DFT results

## La3RhSn2 (Pnma, no. 62)
DFT-r2SCAN results
volume: 30 Å³/atom

## amorphous Al54Si36La10 oxide
r2SCAN+rVV10 results
remark: a learned potential made the glass
density: 3.176 g/cm³
Young's modulus: 95.934 GPa
mean coordination of the cations: 4.547
mean bond length: 1.867 Å
formation energy: -3.175 eV/atom

## CaSc2TiO6 (R3, no. 146), nitrogen-on-oxygen substitution, Wyckoff site 9b, x = 0.02, y = 0.33, z = 0.12
r2SCAN with HSE06 band edges results
transition level above valence band (+3/+2): 1.70 eV
transition level below conduction band (+3/+2): 3.51 eV
transition level above valence band (0/-1): 1.96 eV
transition level below conduction band (0/-1): 3.25 eV

## LuHOSe (P21/m, no. 11)
DFT-r2SCAN results
formation energy: -2.1 eV/atom

## Ag2CrCl6 (P-1)
r2SCAN+U+rVV10 results
volume: 23 Å³/atom

## Ag6TaVS8 (P-4m2, no. 115)
r2SCAN with spin–orbit coupling results
remark: The undoped crystal's own electrons and holes change the coefficient by 10 μV/K or more up to 10¹⁸ per cm³ at 900 K, and the second set's often at heavier doping and lower temperature too. Those values hang on the gap, and on giving electrons and holes the same relaxation time. r2SCAN usually makes a gap too narrow. HSE06 gives these bands a gap of 1.84 eV
undoped carriers of each sign (600 K): 3.4e+16 per cm³
undoped carriers of each sign (900 K): 1.5e+18 per cm³

## C19H7BF10O (P-1, no. 2)
r2SCAN+rVV10 results
mean Bader charge (C): 0.29 e
mean Bader charge (H): 0.06 e
mean Bader charge (B): 2.20 e
mean Bader charge (O): -1.37 e
mean Bader charge (F): -0.67 e

## ZrNiRhPt (Pmmm, no. 47)
DFT-r2SCAN results
permittivity at 633 nm (ε1): 22
permittivity at 633 nm (ε2): 29

## Ba2Pd3Zn5 (Ibam, no. 72)
DFT-r2SCAN results
colour CIELAB (L*): 84
colour CIELAB (a*): -2
colour CIELAB (b*): 8
colour CIELAB (C*): 8

## K2ReBr5Cl (I4mm, no. 107)
r2SCAN+rVV10 results
electron mass (in the ab plane): 1.9 m_e
electron mass (along c): 1.0 m_e

## Li2Ga (Cmcm, no. 63), uniaxially strained by -2% along [010]
DFT-PBEsol results
lowest optical phonon at the zone centre (negative if imaginary): 61.79 cm⁻¹

## Ti3Pd2In2 (R-3m, no. 166)
DFT-r2SCAN results
electrons per atom (filled shells, Ti 3d): 2.8
band centre from the Fermi level (filled shells, Ti 3d): -1.82 eV
electrons per atom (filled shells, Pd 4d): 9.3
band centre from the Fermi level (filled shells, Pd 4d): -3.78 eV
electrons per atom (filled shells, In 5s): 1.2
band centre from the Fermi level (filled shells, In 5s): -6.56 eV